Simulation summary

* Ag₂Eu in Imma: r2SCAN meta-GGA states at the Fermi level per eV per atom of its element (Eu 5d) 0.54, states at the Fermi level per eV per atom of its element (Eu 4f) 0.27, states at the Fermi level per eV per atom of its element (Ag 4d) 0.027
* ZnCaSrTeO₆ in Cm: r2SCAN meta-GGA energy of formation -2.22 eV per atom
* Ba2Pt4CuAs3 in P-4m2: r2SCAN meta-GGA absorption of a small sphere in water (400 to 700 nm) 18 μm²/μm³, absorption of a small sphere in water (700 to 1350 nm) 8.5 μm²/μm³
* ordered Cd₀.₆Hg₀.₄Te in Cm, neutral Cd vacancy (V_Cd) (site 2 of 3), pure-element reservoirs, 30-atom supercell: BLYP+D3(BJ) (remark: doubtful: it includes the strain energy of another functional's geometry) defect formation energy 1.95 eV
* κ-Mo₄Hf₉B: r2SCAN meta-GGA interband ε2 (3 eV) 20, interband ε2 (5 eV) 9.0
* MgBa₃H₈ in P6₃mc: r2SCAN shifted to the HSE06 gap refractive index at long wavelengths 2.05, electronic permittivity 4.19, refractive index at 589 nm 2.13, birefringence at long wavelengths 0.027, birefringence at 589 nm 0.034, Abbe number 17
* Co2AgAl3 in P4/mmm: r2SCAN meta-GGA net moment 0.00 μB per atom
* UPbBa₃S₆ in R-3c: r2SCAN+rVV10 field gradient Vzz (S) 3.28 ×10²¹ V/m², field gradient's asymmetry (S) 0.84, quadrupole coupling size (S) 5.51 MHz, highest NQR line (S) 3.06 MHz
* Ir₂NdGe₂ in P4/nmm: r2SCAN meta-GGA unscreened plasma energy of free electrons 3.96 eV, least unscreened plasma energy over polarisations 2.11 eV, lowest plasmon 18.29 eV, sunlight absorbed by an opaque piece 45 %, daylight through a 10 nm film 28 %, width of hyperbolic range 0.00 eV
* Ga₂Pd₆Ni in Fmmm: r2SCAN meta-GGA field gradient Vzz (Ni) -6.42 ×10²¹ V/m², field gradient's asymmetry (Ni) 0.74, quadrupole coupling size (Ni) 25.1 MHz, highest NQR line (Ni) 13.7 MHz, field gradient Vzz (Ga) -1.96 ×10²¹ V/m², field gradient's asymmetry (Ga) 0.86
* BiLa₃O₇(110) surface in Cmcm, outermost layer half a layer of O, subsurface 2 O and La, from the bulk band edges: HSE06 hybrid DFT surface electron affinity 3.53 eV
* Ga₂RhMg₃Y₃ in P-62m: r2SCAN meta-GGA absorption of a small sphere in water (400 to 700 nm) 22 μm²/μm³, absorption of a small sphere in water (700 to 1350 nm) 6.6 μm²/μm³
* Ir₂AsPO₈ in Imm2: r2SCAN+rVV10 (remark: doubtful: it includes the strain energy of another functional's geometry) energy of formation -1.22 eV per atom
* AlLa₂ in P-62m: r2SCAN meta-GGA plasma frequency 1.79 eV, rms Fermi velocity 2.32 ×10⁵ m/s, resistivity times mean free path 38.9 ×10⁻¹⁶ Ω m², lowest plasma frequency 1.43 eV, highest plasma frequency 2.35 eV, resistivity times mean free path along best axis 22.6 ×10⁻¹⁶ Ω m²
* Eu2FeN3 in P-1: HSE06 hybrid DFT calculated gap of one spin 1.88 eV
* Cs2PbF6 in P-3m1, (11-20) surface, 6.4 Å film: DFT (PBEsol) surface energy 0.23 J/m²
* lithium chromium oxide (LiCrO₂) in Pnma: r2SCAN+rVV10 density 4.52 g/cm³, energy above competing phases 28 meV/atom, cohesive energy 5.21 eV/atom
* OsYRa₂O₆ in Fm-3m: r2SCAN meta-GGA net moment 0.00 μB per atom
* ZnAgAsO₄ in I-4: HSE06 hybrid DFT energy of formation -1.19 eV per atom
* CoPaF6 in R-3: r2SCAN+U energy above hull 77 meV/atom, density 5.18 g/cm³, formation energy with spin-orbit coupling -3.436 eV/atom
* amorphous ZrO₂ with an Os₃Ti metal gate: r2SCAN meta-GGA (remark: a learned potential made the glass; this method failed a lab check: effective work function on HfO₂) effective work function 4.25 eV
* Zn3Ga4Al in R-3m: r2SCAN meta-GGA width of hyperbolic range 0.00 eV, mean interband ε2 from 800 to 2500 nm 44
* Al₃SiCP₂N in P1: MACE-MPA-0 (machine-learned potential) energy of formation -0.47 eV per atom
* Rb4NaZn3F12 in Im-3m: r2SCAN meta-GGA field gradient Vzz (Rb) 0.96 ×10²¹ V/m², field gradient's asymmetry (Rb) 0.00, quadrupole coupling size (Rb) 3.10 MHz, highest NQR line (Rb) 1.55 MHz, field gradient Vzz (Na) 0.00 ×10²¹ V/m², field gradient Vzz (Zn) -2.88 ×10²¹ V/m²
* magnesium scandium sulfide thiospinel, Sc self-interstitial (Scᵢ): r2SCAN with HSE06 band edges (remark: further charges may be stable) emission width at 300 K (hole capture at charge +2) 0.32 eV
* HfSc₂Se₄ in Cmmm: r2SCAN meta-GGA spin polarisation of the current, negative for the minority spin 0.00 %, lowest plasma frequency of any direction 3.48 eV, highest plasma frequency of any direction 4.26 eV, resistivity times mean free path 18.3 10⁻¹⁶ Ω m², resistivity times mean free path, along the best axis 15.4 10⁻¹⁶ Ω m², resistivity times mean free path, along the worst axis 22.3 10⁻¹⁶ Ω m²
* WNb₄ in I4/m, +1.5% equibiaxial strain in (001), other strain components zero: r2SCAN meta-GGA lowest optical phonon at the zone centre (negative if imaginary) 137.1 cm⁻¹
* Ga₂Pd₂O₇ in C2/m: r2SCAN meta-GGA energy of formation -1.18 eV per atom
* LaYO3 in P-3m1, +1% uniaxial strain along [0001]: r2SCAN meta-GGA (remark: without LO-TO splitting) top optical phonon 544 cm⁻¹
* Al₆C₃N₂(0001) surface in R-3m: r2SCAN meta-GGA surface energy 0.94 J/m²
* tetragonal palladium(II) oxide: r2SCAN+SOC (remark: The undoped crystal's own electrons and holes change the coefficient by 10 μV/K or more up to 10²¹ per cm³ at 300 K, up to 10²¹ at 600 K and up to 10²¹ at 900 K, and the second set's often at heavier doping and lower temperature too. Those values hang on the overlap, and on giving electrons and holes the same relaxation time. r2SCAN can close a real gap) undoped Seebeck coefficient with scattering by density of states (300 K) -12 μV/K, undoped Seebeck coefficient with scattering by density of states (600 K) -23 μV/K, undoped Seebeck coefficient with scattering by density of states (900 K) -34 μV/K
* Al₈Ru₂Ni₃Rh₃ in P4/mmm, (001) biaxial strain, ε = +0.5%: v2-sregTM density of states within about 0.4 eV of the Fermi level 0.345 states/eV per atom